Computed values

| Formula | Space group | Method | Result |
|---|---|---|---|
| NiAu5In4 | No. 12 | PBEsol | unit cell volume 398.1 Å³; number of formula units Z 2 |
| Ag16Sn7IrTe16Se8 | Pm | r²SCAN+rVV10 | unit cell volume 1457 Å³; number of atoms in the cell 48; volume per atom 30.36 Å³ |
| TiCo2Ta | P4/mmm | EAM (force field) | unit cell volume 56.53 Å³; number of formula units Z 1 |
| NbWSe4 | No. 10 | rVV10 | unit cell volume (6 atoms) 133.0 Å³; volume per atom 22.17 Å³ |
| ZrNiRhZn | I-4m2 | r²SCAN | unit cell volume 117.2 Å³; number of atoms in the cell 8 |
| B2Al3N3P2 | No. 160 | PBEsol | unit cell volume (hexagonal axes) 335.1 Å³; number of formula units Z 3 |
| Cu3In | No. 225 | LDA | unit cell volume (16 atoms) 209.9 Å³ |
| TiSnSe3 | No. 62 | rev-vdW-DF2 | unit cell volume 487.6 Å³; number of formula units Z 4; volume per atom 24.38 Å³ |
| LaBO3 | R-3c | r²SCAN | unit cell volume (hexagonal axes) 420.3 Å³; number of atoms in the cell 30 |
| Hf2Ni2Ga | P4/mbm | r²SCAN | unit cell volume (10 atoms) 156.6 Å³ |
| Ti4Mn2BeOs | P4/mmm | PBE | unit cell volume (8 atoms) 109.1 Å³ |
| Rb3CuCl5 | C2/c | r²SCAN+rVV10 | unit cell volume 1044 Å³; number of atoms in the cell 36 |
| AuCl3 | No. 14 | rVV10 | unit cell volume 414.9 Å³; number of atoms in the cell 16 |
| CrTiSi3C5 | No. 156 | r²SCANh | unit cell volume 110.6 Å³; number of atoms in the cell 10 |
| K2SCl4 | I4/mmm | PBEsol | unit cell volume 402.1 Å³; number of formula units Z 2 |
| PbBi2Te4 | I-4m2 | SevenNet-0 (machine-learned potential) | unit cell volume (14 atoms) 529.8 Å³ |
| NbNi2Si3 | No. 160 | PET-OMat-S (machine-learned potential) | unit cell volume (hexagonal axes) 258.5 Å³; number of formula units Z 3; volume per atom 14.36 Å³ |
| ScGe2 | Cmcm | r²SCAN | unit cell volume (Z = 4) 220.7 Å³; volume per atom 18.39 Å³ |
| ScAlNAs | P3m1 | PBEsol | unit cell volume (Z = 1) 71.13 Å³; volume per atom 17.78 Å³ |
| MgNi5AsP | No. 15 | HSE06 | unit cell volume (32 atoms) 404.7 Å³; volume per atom 12.65 Å³ |
| Rb3Cu8S6 | No. 12 | r²SCAN | unit cell volume (34 atoms) 652.8 Å³ |
| Ga4AsPSb2 | No. 82 | LDA | unit cell volume 386.6 Å³; number of atoms in the cell 16; volume per atom 24.16 Å³ |
| LaRu | No. 194 | r²SCAN | unit cell volume (4 atoms) 102.0 Å³ |
| Ti3Mo3C4N2 | P4mm | r²SCAN+SOC | unit cell volume (Z = 1) 120.7 Å³ |
| Sc2OSe2 | No. 12 | HSE06 | unit cell volume 405.8 Å³; number of atoms in the cell 20 |
| CaPdCuGe2 | No. 119 | r²SCAN | unit cell volume (Z = 2) 180.8 Å³ |
| Zn5HgS4Se2 | No. 8 | PBE | unit cell volume (Z = 2) 545.4 Å³; volume per atom 22.73 Å³ |
| Nb5Mn | No. 123 | PET-OMat-S (machine-learned potential) | unit cell volume 102.5 Å³; number of atoms in the cell 6; volume per atom 17.08 Å³ |
| Sr3CoNb2O9 | No. 5 | PBE+U | unit cell volume 400.8 Å³; number of atoms in the cell 30 |
| Si-VII | - | rev-vdW-DF2 | unit cell volume 29.30 Å³; number of atoms in the cell 2; volume per atom 14.65 Å³ |
| CaYPd2Sn2 | No. 164 | rev-vdW-DF2 | unit cell volume 138.4 Å³; number of atoms in the cell 6; volume per atom 23.07 Å³ |
| Sr8Pd23PtO32 | No. 119 | r²SCAN | unit cell volume (Z = 2) 1599 Å³ |